DFT results

compound	symmetry	functional	average sound velocity vm [km/s]	fastest elastic wave speed in any crystal direction [km/s]	minimum acoustic velocity v_min over all propagation directions [km/s]	characteristic acoustic impedance of the polycrystalline material [MRayl]	minimum lattice thermal conductivity at 300 K (Cahill model) [W m-1 K-1]
ZnSb₄O₉	P2/c, #13	r²SCAN	2.89	6.17	1.64	30.9	0.91